First-principles data

CsSc9Hf5S24 (cesium scandium hafnium sulfide) in P2/m, no. 10 | r2SCAN+rVV10 | conventional cell volume (Z = 1): 1006 Å³
HfV2SnO8 (hafnium vanadium tin oxide) in I-42m, no. 121 | PBE+U | conventional cell volume (Z = 2): 255.6 Å³ | volume per atom: 10.65 Å³
ScAu3O6 in P-1 | SCAN+rVV10 | conventional cell volume: 132.4 Å³ | number of atoms in the cell: 10 | volume per atom: 13.24 Å³
spinel Hf3N4 | PET-OMat-S (machine-learned potential) | conventional cell volume (56 atoms): 744.0 Å³